DFT results

Zn3S2Se (C222) / PBE+D3(BJ) / conventional cell volume (12 atoms) 221.8 Å³ / volume per atom 18.49 Å³